DFT results

GaAl3PAs3 (space group Amm2) by DFT-PBEsol → frequency of the lowest Γ-point optical mode (negative values denote imaginary frequencies) 68.90 cm-1, orientation-averaged phonon thermal conductivity at room temperature 36.25 W/m·K, direction-averaged lattice contribution to the thermal conductivity at room temperature with every element isotopically pure 36.73 W/m·K
Ti2RuO6 (space group Pmn21) by r²SCANh → calculated smallest valence-to-conduction band separation at the same k-point 1.26 eV, mass density 5.20 g/cm³, E_hull (compound itself excluded from the hull) 30 meV per atom
PtRh₃La₆ (space group P2₁/m) by DFT (r2SCAN) → plasma energy ħω_p 1.97 eV, rms electron group velocity at EF 2.40 ×10⁵ m/s, bulk resistivity × electron mean free path 33.0 ×10⁻¹⁶ Ω m², smallest principal plasma frequency 1.85 eV, largest principal plasma frequency 2.19 eV, resistivity × MFP along the best axis 28.1 ×10⁻¹⁶ Ω m²
Zn₂HgMgS₄ (space group I-42m) by DFT (r2SCAN) → formation enthalpy -0.94 eV/atom
ZrTaIr2Si2 (space group P21/m), Ge substituting for Si (9-fold site), 1 in 8 by r²SCAN+D3(BJ)-ATM+SOC (remark: doubtful: it includes the strain energy of another functional's geometry) → substitution energy E_sub 0.95 eV
Cd₅SeS₄ (space group R3m), conduction electrons by r²SCAN+SOC → thermopower at room temperature for a doping level of 1e+18 cm⁻³ -251 μV/K, thermopower at room temperature for a doping level of 1e+19 cm⁻³ -91 μV/K, thermopower at room temperature for a doping level of 1e+20 cm⁻³ -27 μV/K
Ga(IO₃)₃ (gallium iodate) (space group P6₃), conduction electrons by HSE06+SOC → thermopower at room temperature for a doping level of 1e+18 cm⁻³ -580 μV/K, thermopower at room temperature for a doping level of 1e+19 cm⁻³ -385 μV/K, thermopower at room temperature for a doping level of 1e+20 cm⁻³ -208 μV/K, thermopower at room temperature for a doping level of 1e+21 cm⁻³ -42 μV/K
Zn₆Ac₂Si₃ (space group P-62m) by DFT (r2SCAN) → calculated band-gap energy 0.00 eV
TaY₃N₄ (space group Cmmm) by DFT-PBEsol → volume 12.9 A^3/atom
Zn₅Cu₅Y₂ (space group Pmmm) by DFT (r2SCAN) → mean Bader effective charge QB of Y 1.68 e, mean Bader effective charge QB of Cu -0.45 e, mean Bader effective charge QB of Zn -0.23 e
CNCl (cyanogen chloride) (space group Pmmn), (210) facet by r²SCAN+rVV10 → γ_surf 0.11 J m⁻²
TbCu4Au (space group F-43m) by DFT (r2SCAN) → color coordinate L* 76, a* coordinate in CIELAB color space -10, CIELAB b* -5, CIELAB chroma C* 11